Calculated properties

r2SCAN+rVV10 predicts that Na2Sc2ThTe6 (C2/m) has an electron density of states mass of 1.7 m_e, an effective density of conduction states at 300 K of 5.5e+19 per cm³, a distance to the next conduction band of 0.05 eV, a hole mass of 0.58 m_e, a hole density of states mass of 0.98 m_e and an effective density of valence states at 300 K of 2.4e+19 per cm³. r2SCAN+rVV10 and r2SCAN gives beta-Cu2HgI4 (No. 121) an elastic constant (C11) of 35.2 GPa, an elastic constant (C12) of 24.8 GPa, an elastic constant (C13) of 19.5 GPa, an elastic constant (C33) of 28.4 GPa, an elastic constant (C44) of 12.0 GPa and an elastic constant (C66) of 17.4 GPa. r2SCAN predicts that Cu8Ge2Si (No. 71) has a states at the Fermi level of 0.21 per eV per atom. r2SCAN+U predicts that Bi2NiRhO8 (No. 10) has a field gradient Vzz (Bi) of 22.2 ×10²¹ V/m², a field gradient's asymmetry (Bi) of 0.94, a quadrupole coupling size (Bi) of 227 MHz, a highest NQR line (Bi) of 34.9 MHz, a field gradient Vzz (Ni) of -5.50 ×10²¹ V/m² and a field gradient's asymmetry (Ni) of 0.02. r2SCAN gives BaYNiO4 (I4mm) a mean spins with what they induce (Ni) of 1 μB. r2SCAN gives Sr2AgZn (No. 11) a field gradient Vzz (Ag) of -5.59 ×10²¹ V/m², a field gradient's asymmetry (Ag) of 0.78, a field gradient Vzz (Zn) of 2.94 ×10²¹ V/m², a field gradient's asymmetry (Zn) of 0.55, a quadrupole coupling size (Zn) of 8.68 MHz and a highest NQR line (Zn) of 2.47 MHz. r2SCAN+U gives BaLaFeNbO6 (I-4) a nearest neighbours (Nb–O) of 1.99 Å, a nearest neighbours (Fe–O) of 2.05 Å, a nearest neighbours (La–O) of 2.45 Å and a nearest neighbours (Ba–O) of 2.73 Å. HSE06+SOC predicts that Si0.84375Ge0.125Sn0.03125/Si on a (001) Si substrate has an electron barrier from the first layer into the second of -0.024 eV, a hole barrier from the first layer into the second of 0.253 eV, a calculated first layer's gap of 0.894 eV and a calculated second layer's gap of 1.123 eV. r2SCAN+SOC gives electrons in InPO4·H2O (P-1) a Seebeck coefficient at 300 K (doping 1e+18 per cm³) of -395 μV/K, a Seebeck coefficient at 300 K (doping 1e+19 per cm³) of -205 μV/K and a Seebeck coefficient at 300 K (doping 1e+20 per cm³) of -64 μV/K. r2SCAN gives MnAu7 (No. 139) a states at Fermi level with spin-orbit coupling of 0.29 per eV per atom. r2SCAN+rVV10 gives CoGeTe3 (No. 148) (at 600 K) a frequency below which heat is carried (50%) of 35 cm-1 and a frequency below which heat is carried (90%) of 73 cm-1. r2SCAN gives LaAl2Si2 (No. 164) (+3% biaxial strain in the (0001) plane, other dimensions held) (remark: without LO-TO splitting) a highest zone-center phonon of 332 cm⁻¹. r2SCAN+rVV10 predicts that Ba2SnSe2S2 (No. 11) (at 300 K) has a median free path (heat carriers) of 13 nm, a median speed (heat carriers) of 1.8 km/s and a median lifetime (heat carriers) of 6.9 ps. r2SCAN predicts that HfNiRhPt (No. 47) has an absorption of a small sphere in water (400 to 700 nm) of 7.1 μm²/μm³ and an absorption of a small sphere in water (700 to 1350 nm) of 3.7 μm²/μm³. r2SCAN gives amorphous HfO2 with a BeMg metal gate (remark: a learned potential made the glass; this method failed a lab check: effective work function on HfO₂) an effective work function of 3.25 eV. r2SCAN predicts that BiCdSiS4 (No. 126) has a shear modulus of 13 GPa and a Young's modulus of 32 GPa. r2SCAN gives CuMn2Sn2 (No. 13) a lattice constant a of 4.334 Å, a lattice constant b of 7.607 Å and a lattice constant c of 5.389 Å. r2SCAN+rVV10 gives the (11-20) surface of LaCu2InO4 (P-3m1) (3.6 Å film) a surface electron affinity of 2.90 eV. r2SCAN predicts that Fr4NaHg3F12 (Im-3m) has a mean Bader basin volume (Fr) of 36.0 Å³, a mean Bader basin volume (Na) of 8.9 Å³, a mean Bader basin volume (Hg) of 16.7 Å³ and a mean Bader basin volume (F) of 15.2 Å³. r2SCAN gives MgIr3Al2 (Cmmm) a calculated band gap of 0.00 eV. r2SCAN gives Mg4HfW2O12 (No. 148) (remark: without LO-TO splitting) a highest zone-center phonon of 854 cm⁻¹. r2SCAN predicts that CeNi2Al3 (No. 191) has a quadrupole coupling size (Al) of 5.46 MHz and a highest NQR line (Al) of 1.62 MHz. r2SCAN gives a (100) slab of Zn2NBr (No. 33) (6.2 Å film) a surface ionization energy of 5.88 eV. HSE06 predicts that a Si–Al defect pair (Si_Hf–Al_Hf) in ordered Hf0.5Zr0.5O2 (No. 7) (an ordered alloy) (remark: the host may rearrange around Al_Hf–Si_Hf(+1)) has a net spin moment (charge +1) of 2 μB. r2SCAN gives ScVSn (P4/nmm) a log moment slope with log volume of 1.53 and a hydrostatic bulk modulus of 81.5 GPa. r2SCAN+rVV10 predicts that La6Ge3Se14 (No. 143) has an energy above hull of 0.0 meV/atom, a cohesive energy of 4.94 eV/atom and a density of 5.83 g/cm³. r2SCAN+SOC gives Ca2Mn2Ge2N (C2/m) a magnetic anisotropy constant of 0.087 MJ/m³ and a magnetic anisotropy energy of 0.034 meV per magnetic atom. r2SCAN predicts that Ba3AuSi2 (P21/c) has a magnetic moment of 0.11 μB per atom. r2SCAN+rVV10 gives RbFeSe2 (No. 15) (+0.8% biaxial strain in the (010) plane) a magnetic moment of 0.00 μB per atom. r2SCAN gives TaNbGe (Fmmm) a volume of 16.9 Å³ per atom. r2SCAN gives La2YAu2 (P4/mbm) a shear modulus of 16.3 GPa, a Young's modulus of 45.2 GPa, a Poisson ratio of 0.38, a density of 8.95 g/cm³, a hydrostatic bulk modulus of 64.8 GPa and a universal anisotropy index of 1.0. r2SCAN+rVV10 gives MoTe2 (No. 11) (at 600 K) a median free path (heat carriers) of 28 nm, a median speed (heat carriers) of 2.2 km/s and a median lifetime (heat carriers) of 11 ps.